{"formula": "Cd2ZnTe3", "sg": "Imm2", "xc": "bond-order (force field)", "conventional cell volume [Å³]": 380.0, "number of formula units Z": 2}
{"formula": "Nb₄Li₃CsS₁₂", "sg": "Im-3, #204", "xc": "GGA-PBEsol", "conventional cell volume [Å³]": 775.4, "number of formula units Z": 2, "volume per atom [Å³]": 19.38}
{"formula": "Sn₂Rb₃Br₄Cl₃", "sg": "Imm2, #44", "xc": "r²SCAN+rVV10", "conventional cell volume [Å³]": 879.4, "number of formula units Z": 2}
{"formula": "CdZnAlGa3O8", "sg": "R3m", "xc": "PBEsol+U", "conventional cell volume (hexagonal axes) [Å³]": 447.9, "number of formula units Z": 3}
{"formula": "V2NiSn6", "sg": "I4/mcm", "xc": "r²SCAN", "conventional cell volume [Å³]": 734.8, "number of atoms in the cell": 36}
{"formula": "double perovskite NbInBa₂O₆", "xc": "HSE06", "conventional cell volume (Z = 4) [Å³]": 568.4}
{"formula": "BaBiO₄B", "sg": "C2/m, #12", "xc": "r²SCAN", "conventional cell volume (28 atoms) [Å³]": 414.4}
{"formula": "K2SnBr6", "sg": "P21/c", "xc": "r²SCAN+rVV10", "conventional cell volume (18 atoms) [Å³]": 575.6}
{"formula": "CeMgF6", "sg": "P42/m", "xc": "r²SCAN+U", "conventional cell volume [Å³]": 197.8, "number of formula units Z": 2}
{"formula": "ZnHgSeTe", "sg": "P3m1, #156", "xc": "revPBE", "conventional cell volume (4 atoms) [Å³]": 126.4}
{"formula": "NaNiTc2O6", "sg": "C2/m", "xc": "r²SCAN+U", "conventional cell volume (Z = 2) [Å³]": 258.8}
{"formula": "SnIrZr", "sg": "P-62m, #189", "xc": "GGA-PBEsol", "conventional cell volume (9 atoms) [Å³]": 169.9}